{"compound": "Ba5Ge2As", "space_group": "I4/mcm", "method": "DFT-r2SCAN", "logarithmic derivative of the magnetic moment with respect to volume": -0.14, "bulk modulus [GPa]": 27.9}
{"compound": "Sr2Fe2Ge2C", "space_group": "C2/m, #12", "method": "DFT-r2SCAN", "logarithmic derivative of the magnetic moment with respect to volume": 0.43, "bulk modulus [GPa]": 44.2}
{"compound": "V5NiRh4", "space_group": "Pmmm, #47", "method": "DFT-r2SCAN", "logarithmic derivative of the magnetic moment with respect to volume": 5.84, "bulk modulus [GPa]": 222}
{"compound": "NiMn2Se4", "space_group": "C2/m, #12", "method": "DFT-r2SCAN", "logarithmic derivative of the magnetic moment with respect to volume": 0.57, "bulk modulus [GPa]": 65.4}